Calculated properties

compound & symmetry & functional & result \\
\hline
Ag2In4Sn & I4mm & SevenNet-0 (machine-learned potential) & unit cell volume 343.1 Å³; number of atoms in the cell 14 \\
NiPt2Co & P3m1 & PBEsol & cell volume V 52.36 Å³; number of formula units Z 1 \\